With r2SCAN+U, we obtain for CeLiF$_{4}$ (space group I4$_{1}$/a, tetragonal) an other spins edge below the valence band top of 4.56 eV and an other spins edge above the conduction band bottom of 0.87 eV.

With HSE06, we obtain for SnLa$_{2}$Se$_{4}$ (space group C2/m, monoclinic) a calculated band gap of 1.50 eV.

With r2SCAN, we obtain for a neutral Si-site vacancy in CuK$_{6}$Si$_{2}$O$_{8}$ (space group P-1, triclinic) (Si-rich conditions) a unrelaxed formation energy of 14.56 eV.

With r2SCAN, we obtain for Ni2IrGa (space group P4/mmm) a plasma frequency of 5.20 eV, a rms Fermi velocity of 4.32 ×10⁵ m/s, a resistivity times mean free path of 8.56 ×10⁻¹⁶ Ω m², a lowest plasma frequency of 5.12 eV, a highest plasma frequency of 5.24 eV and a resistivity times mean free path along best axis of 8.55 ×10⁻¹⁶ Ω m².